Computed values

O₇Re₂Tc [I4̄m2], double counting: following, bands: r2scan, kelvin: 600
functional: r2SCAN+DMFT at 600 K
magnetic-ion character at the poorer band edge in DMFT, set to 0 if gapless or if a wide band determines the gap: 0.00 %

Co₃Ni₄ [I4/mmm]
functional: r2SCAN
frequency-pressure slope of the highest phonon mode: 2.8 cm-1/GPa
mode Grüneisen parameter of the highest-frequency phonon: 2.11
minimum Grüneisen coefficient of vibrational modes with wavenumbers of at least 50 cm-1: 1.7
incompressibility: 222 GPa

FeRh (100)/Cu (111), fit 3
functional: r2SCAN+rVV10
ideal work of separation (W_sep): 3.59 J m-2
closest atomic contact across the interface: 2.47 angstrom
ΔΦ (film relative to the substrate): -0.621 eV

AsBiSe (010) surface [C2/m], top layer AsBiSe, then AsBiSe
functional: r2SCAN+rVV10
γ_surf: 0.33 J m-2

CaSnIrO6 [P-31c]
functional: HSE06
theoretical smallest direct gap: 1.84 eV

LaCO [C2/m], F on O's site, in the growth that favours it most
functional: r2SCAN with HSE06 band edges
remark: further charges may be stable
defect formation enthalpy with the Fermi energy at midgap: -1.10 eV

AuCoInSb [Pm], ordered Pm structure with 50% unlike-atom pairs
functional: r2SCAN
ρ: 10.29 g/cc
mean nearest-neighbour distance: 2.606 angstrom

MgN₂Zr [I4₁/amd]
functional: r2SCAN
11 component of the elastic stiffness tensor in Voigt notation: 410 GPa
12 component of the elastic stiffness tensor in Voigt notation: 134 GPa
13 component of the elastic stiffness tensor in Voigt notation: 119 GPa
33 component of the elastic stiffness tensor in Voigt notation: 264 GPa
44 component of the elastic stiffness tensor in Voigt notation: 161 GPa
66 component of the elastic stiffness tensor in Voigt notation: 173 GPa